First-principles data

Q: What does r2SCAN give for rock salt ThC (space group Fm-3m, No. 225)?
A: The λ is 0.70, the share of the total EPC constant due to the three lowest-frequency phonon branches is 24 %, the superconducting critical temperature Tc is 5.9 K, the Tc (anisotropic) is 7.6 K, the McMillan Tc is 6.6 K and the Tc (Allen-Dynes) is 6.9 K.

Q: What does PBEsol + spin-orbit coupling give for hexagonal Mg4Ir2GeSi (space group P-6m2, No. 187)?
A: The λ is 0.26, the share of the total EPC constant due to the three lowest-frequency phonon branches is 32 %, the superconducting critical temperature Tc is 0.00 K, the Tc (anisotropic) is 0.00 K, the phonon-enhanced Sommerfeld coefficient is 6.2 mJ/(K² mol of formula units) and the electronic density of states N(EF) for both spin directions is 0.26 per eV per atom.

Q: What does r2SCAN give for La3Ga4Cl (space group I4/mcm)?
A: The λ is 0.32, the share of the total EPC constant due to the three lowest-frequency phonon branches is 5 %, the superconducting critical temperature Tc is 0.00 K, the Tc (anisotropic) is 0.00 K, the phonon-enhanced Sommerfeld coefficient is 7.9 mJ/(K² mol of formula units) and the electronic density of states N(EF) for both spin directions is 0.32 per eV per atom.

Q: What does r2SCAN give for orthorhombic Ba2CuAu (space group Pmc21, No. 26)?
A: The λ is 0.35, the share of the total EPC constant due to the three lowest-frequency phonon branches is 22 %, the superconducting critical temperature Tc is 0.00 K, the Tc (anisotropic) is 0.00 K, the phonon-enhanced Sommerfeld coefficient is 8.3 mJ/(K² mol of formula units) and the electronic density of states N(EF) for both spin directions is 0.65 per eV per atom.

Q: What does r2SCAN give for monoclinic Zr2Ti2C3 (space group C2/m, No. 12)?
A: The λ is 0.28, the share of the total EPC constant due to the three lowest-frequency phonon branches is 18 %, the superconducting critical temperature Tc is 0.00 K, the Tc (anisotropic) is 0.00 K, the phonon-enhanced Sommerfeld coefficient is 7.9 mJ/(K² mol of formula units) and the electronic density of states N(EF) for both spin directions is 0.37 per eV per atom.